Crystal; Space group; System; Functional; Remark; Result
rock salt cadmium monoxide; -; -; DFT-r2SCAN; -; "vibrational free energy (50 K) 42 meV/atom; vibrational free energy (100 K) 39 meV/atom; vibrational free energy (200 K) 25 meV/atom; vibrational free energy (298 K) 0.0 meV/atom; vibrational free energy (600 K) -115 meV/atom; vibrational free energy (1000 K) -326 meV/atom"
indium tellurate; Pnnm; -; DFT-r2SCAN; -; "rms displacement at 298 K (O, a) 0.089 Å; rms displacement at 298 K (O, b) 0.075 Å; rms displacement at 298 K (O, c) 0.083 Å"
NiSc2B4O10; P21/c; -; r2SCAN+U; -; "electron mass (at 26° from [101]) 5.3 m_e; electron mass (at 13° from [10−1]) 14 m_e; electron mass (along b) 21 m_e"
Ca2NiAgN; P4/mmm; -; DFT-r2SCAN; -; "unscreened plasma energy of free electrons 3.28 eV; least unscreened plasma energy over polarisations 2.58 eV; lowest plasmon 8.07 eV; sunlight absorbed by an opaque piece 49 %; daylight through a 10 nm film 37 %; width of hyperbolic range 0.15 eV"
Nb4W5Co; P4/mmm; -; WC; -; net magnetic moment 0.2 μB per atom
Ba2CdSe3; Pnma; -; DFT-HSE06; -; calculated band gap 2.6 eV
CsGaSe2 (100); C2/c; t_film = 10.5 Å; r2SCAN+SOC; -; surface electron affinity 2.4 eV
Sc2CuAg; Fm-3m; -; DFT-r2SCAN; -; states at the Fermi level 0.64 per eV per atom
MoNiCu; I4mm; -; DFT-HSE06; -; volume 12 Å³ per atom
Na2AgPbF8; Cmmm; -; DFT-HSE06; -; "sizes of the largest moments within atomic spheres (Ag) 0.58 μB; sizes of the largest moments within atomic spheres (F) 0.12 μB"
orthorhombic strontium bismuth tantalum oxide; Cmc21; Ti replacing Ta (TiTa); DFT-HSE06; -; "transition level above valence band (+3/+2) 0.26 eV; transition level below conduction band (+3/+2) 3.52 eV; transition level above valence band (+2/+1) 0.63 eV; transition level below conduction band (+2/+1) 3.14 eV; transition level above valence band (+1/-1) 0.98 eV; transition level below conduction band (+1/-1) 2.79 eV"
tin monoarsenide; -; thin film exposing the (10-10) face, thickness of about 10 Å, with substitution of the outermost As by Au; TASK; -; work function 3.9 eV
P63/mmc ZrNi3(0001) on Fm-3m Al(111), fit 2; -; -; r2SCAN+rVV10; -; "work of separation 3.49 J/m²; shortest distance across 2.34 Å; contact potential 0.547 eV"
CuInSnS4 (110); Imma; -; DFT-r2SCAN; may be polar; surface energy 0.5 J/m²
FeMoO4F; C2/c; -; r2SCAN+U; -; mean electron effective mass 5.90 electron masses
CaHfTeO6; P-31c; -; r2SCAN shifted to the HSE06 gap; -; "refractive index at 589 nm (across c) 1.91; refractive index at 589 nm (along c) 1.80"
C16H21AlClN; P-1; -; r2SCAN+rVV10 shifted to the HSE06 gap; -; "onset of direct absorption at 1 per μm 5.25 eV; calculated onset above band gap 0.13 eV; onset of direct absorption at 10 per μm 5.30 eV; direct absorption at 589 nm 0.00 per μm; efficiency of an ideal solar cell 0.5 μm thick by direct absorption 0.0 %"
Ag2PbCuF8; P-1; -; r2SCAN shifted to the HSE06 gap; -; "refractive index at long wavelengths 2.27; electronic permittivity 5.15; birefringence at long wavelengths 1.062; birefringence at 589 nm 4.830; onset of direct absorption at 1 per μm 1.96 eV"
BaPdO3; R-3m; -; r2SCAN shifted to the HSE06 gap; -; "refractive index at long wavelengths 2.53; electronic permittivity 6.42; refractive index at 589 nm 2.86; birefringence at long wavelengths 0.198; birefringence at 589 nm 0.157; onset of direct absorption at 1 per μm 2.27 eV"
YNiIn5; P4/mmm; -; DFT-r2SCAN; -; "width of hyperbolic range 0.00 eV; mean interband ε2 from 800 to 2500 nm 33"
C5H12ClN3O2; P21; -; r2SCAN+rVV10; -; "nearest neighbours (H–N) 1.01 Å; nearest neighbours (C–H) 1.09 Å; nearest neighbours (C–O) 1.24 Å; nearest neighbours (H–Cl) 2.11 Å"
Ag(Ba) alloy at 900 K; -; -; DFT-r2SCAN; -; "free energy of segregation to grain boundaries -1.27 eV; segregation energy at the deepest site -1.60 eV; volume added per dissolved atom 26.1 Å³"
Na3Mg2P5O16; P2/c; at 300 K; DFT-r2SCAN; -; "lattice thermal conductivity 1.6 W/(m K); isotopically pure lattice thermal conductivity 1.6 W/(m K); lattice thermal conductivity in 100 nm grains 1.5 W/(m K); lattice thermal diffusivity 0.76 mm²/s; isochoric heat capacity 2.15 MJ/(m³ K); heat capacity weighted anharmonic linewidth percent of frequency 3.4"
CaCuP; P63/mmc; interstitial H (H_i); r2SCAN with HSE06 band edges; -; "transition level above valence band (0/-1) 0.01 eV; transition level below conduction band (0/-1) 0.40 eV"